Calculated properties

formula; symmetry; functional; result
LuScO3; R3c, rhombohedral; r2SCAN; "conventional cell volume (hexagonal axes) 375.9 Å³; number of formula units Z 6; volume per atom 12.53 Å³"
Y6CoS4; Cmcm, orthorhombic; r2SCAN; "conventional cell volume 995.7 Å³; number of formula units Z 4"
Ge7C3; Imm2, orthorhombic; r2SCAN+rVV10+SOC; "conventional cell volume 313.8 Å³; number of formula units Z 2"
Ge2SiP4; Pnma; r2SCAN+rVV10; "conventional cell volume 598.6 Å³; number of formula units Z 4"
BaAg2SnS4; I222; PBEsol; "conventional cell volume (16 atoms) 387.9 Å³; volume per atom 24.24 Å³"
PtVSi; P63/mmc; PBEsol; "conventional cell volume 80.98 Å³; number of formula units Z 2"
rock-salt TiN; Fm-3m; r2SCAN; "conventional cell volume 76.22 Å³; number of formula units Z 4"
LiCuO2; Pnma, orthorhombic; r2SCAN; "conventional cell volume 146.6 Å³; number of atoms in the cell 16; volume per atom 9.160 Å³"
Ge2C; I-4m2; PBEsol; "conventional cell volume 179.9 Å³; number of formula units Z 4"
Cd4Hg2S4TeSe; P1; Stillinger-Weber (force field); "conventional cell volume (Z = 1) 321.0 Å³; volume per atom 26.75 Å³"
ScInAl; P-6m2, hexagonal; N12; "conventional cell volume (3 atoms) 59.87 Å³; volume per atom 19.96 Å³"
Ag2Se; Pn-3m, cubic; PET-MAD-S 1.6 (machine-learned potential); conventional cell volume (6 atoms) 182.4 Å³